First-principles data

At the r2SCAN level, Ti3IrN [Cmcm] shows a mean imaginary dielectric constant ε₂ due to interband transitions at wavelengths of 800 to 2500 nm of 40. According to r2SCAN, La2Zn3InAl4 [#115] has a mean imaginary dielectric constant ε₂ due to interband transitions at wavelengths of 800 to 2500 nm of 37. According to r2SCAN+rVV10, CoPtSe4 [C2/m] has a mean imaginary dielectric constant ε₂ due to interband transitions at wavelengths of 800 to 2500 nm of 21. At the r2SCAN level, Ca2Rh4PtB4 [#69] shows a mean imaginary dielectric constant ε₂ due to interband transitions at wavelengths of 800 to 2500 nm of 24. According to r2SCAN, YRuGa2 [Pnma] has a mean imaginary dielectric constant ε₂ due to interband transitions at wavelengths of 800 to 2500 nm of 27. At the r2SCAN level, Lu3TlN [#221] shows a mean imaginary dielectric constant ε₂ due to interband transitions at wavelengths of 800 to 2500 nm of 3.7. At the r2SCAN level, HoRuSi [#62] shows a mean imaginary dielectric constant ε₂ due to interband transitions at wavelengths of 800 to 2500 nm of 27. According to r2SCAN+rVV10, Ba4Pd2Bi5 [P2/m] has a mean imaginary dielectric constant ε₂ due to interband transitions at wavelengths of 800 to 2500 nm of 23.